r²SCAN predicts that BaAg2Al2 in P4/nmm, #129 has an interband ε_2 at 3 eV of 4.8 and an interband ε_2 at 5 eV of 4.7.
r²SCAN predicts that ZrPdPt4 in Cmcm has an interband ε_2 at 3 eV of 21 and an interband ε_2 at 5 eV of 8.7.